{"compound": "IrSi on InP(110)", "method": "r2SCAN", "specific interface energy γi [J/m^2]": 1.18}
{"compound": "orthorhombic Sc3 Zn1", "space_group": "No. 71", "method": "r2SCAN", "remark": "metallic, and in good metals electrons carry most of the heat", "Pugh ratio (K/G)": 1.45, "longitudinal elastic wave velocity (vl) [km/s]": 5.68, "transverse elastic wave velocity vt [km/s]": 3.41, "mean sound velocity vm [km/s]": 3.77, "Debye temp. [K]": 403, "minimal lattice thermal conductivity (k_min) [W/(m K)]": 0.90}
{"compound": "Na2BaCd2Sn2", "space_group": "R-3m", "method": "r2SCAN", "distance between the nearest cadmium and tin atoms [Å]": 2.87, "distance between the nearest sodium and cadmium atoms [Å]": 3.27, "distance between the nearest barium and tin atoms [Å]": 3.72}
{"compound": "Fe3Ir4Si", "space_group": "I4/mmm", "method": "r2SCAN", "remark": "not the ground state; doubtful: it relaxed to a cell whose proportions differ from the given one's by over 8%", "average volume per atom [Å^3/atom]": 13.4}
{"compound": "rutile-type CrO2", "method": "r2SCAN", "crystallographic density Dx [g cm⁻³]": 4.94, "signed distance to the hull of all other phases (positive above) [meV atom⁻¹]": -25, "cohesive energy [eV atom⁻¹]": 5.24, "D(EF) [per eV per atom]": 0.14, "experiment": "density 4.9 g/cm³, cohesive energy 5.16 eV per atom"}
{"compound": "orthorhombic Ba4 Mg1 N6 Si2", "space_group": "No. 70", "system": "point defect C_N, frac. coords [0.12, 0.51, 0.12], Wyckoff symbol 16f", "method": "r2SCAN with HSE06 band edges", "unpaired electron count at charge +1": 0.00, "unpaired electron count at charge 0": 1, "unpaired electron count at charge -1": 0.00}
{"compound": "EuAg5", "space_group": "P6/mmm", "method": "r2SCAN", "Js [T]": 0.67, "spin polarization at EF [%]": 32}
{"compound": "tetragonal Co2 In1 Ti3", "space_group": "No. 123", "method": "r2SCAN", "largest on-site spin moment (sphere-integrated) [μ_B]": 1.31}
{"compound": "Mg4La2PtLi", "space_group": "Amm2", "method": "AM05", "ΔEf [eV atom⁻¹]": -0.31}
{"compound": "trigonal As1 Ce2 N1 O1", "space_group": "No. 156", "method": "r2SCAN", "5d-projected electron count per Ce site in the occupied bands": 1.8, "DOS-weighted average of E − E_VBM over occupied Ce 5d states [eV]": -3.02, "4f-projected electron count per Ce site in the occupied bands": 1.0, "DOS-weighted average of E − E_VBM over occupied Ce 4f states [eV]": -1.25, "4s-projected electron count per As site in the occupied bands": 1.5, "DOS-weighted average of E − E_VBM over occupied As 4s states [eV]": -9.40}
{"compound": "melt-quenched amorphous Ge18Sb6Te76", "method": "r2SCAN+rVV10", "remark": "a learned potential made the glass", "dens. [g cm⁻³]": 5.534, "Young's modulus (Y) [GPa]": 18.816, "average atomic coordination": 2.553, "average bond length d_avg [Å]": 2.748, "formation energy [eV atom⁻¹]": 0.068}
{"compound": "wurtzite GaN", "space_group": "P63mc", "system": "Al on Ga's site next to interstitial Li", "method": "r2SCAN", "E_bind ((Al_Ga-Li_i) (q = +1) from Al_Ga (q = 0) + Li_i (q = +1), energy released on pairing) [eV]": 0.00}
{"compound": "tetragonal Mg1 Rh3 V2", "space_group": "No. 123", "method": "r2SCAN", "bare conduction-electron plasma energy Ep [eV]": 4.22, "minimum unscreened plasma energy over polarizations [eV]": 3.78, "lowest-energy plasmon [eV]": 10.56, "localized surface plasmon resonance quality factor −ε1/ε2 at 633 nm": 0.11, "total solar absorptance of an opaque surface [%]": 36, "luminous transmittance of a 10 nm thick film [%]": 16}
{"compound": "tetragonal Al2 Bi1 P1", "space_group": "No. 122", "system": "at a temperature of 600 K", "method": "r2SCAN+rVV10", "lattice thermal conductivity [W/(m K)]": 9.5, "isotopically pure lattice thermal conductivity [W/(m K)]": 9.5, "lattice thermal conductivity κL for 100 nm grains [W/(m K)]": 3.3, "lattice thermal diffusivity [mm²/s]": 6.0, "CV per unit volume [MJ/(m³ K)]": 1.58, "specific-heat-weighted anharmonic phonon linewidth in percent of frequency": 1.4}
{"compound": "film of Mo5Si3(110) on hexagonal BN(0001)", "method": "r2SCAN+rVV10", "shortest distance across the interface [Å]": 3.34, "interface dipole barrier [eV]": 0.761}
{"compound": "Sr2RhTaO6", "space_group": "I4/m", "system": "holes", "method": "HSE06+SOC", "Seebeck coefficient (1e+18 cm⁻³ doping, 600 K) [μV/K]": 806, "Seebeck coefficient (1e+19 cm⁻³ doping, 600 K) [μV/K]": 608, "Seebeck coefficient (1e+20 cm⁻³ doping, 600 K) [μV/K]": 410, "Seebeck coefficient (1e+21 cm⁻³ doping, 600 K) [μV/K]": 218}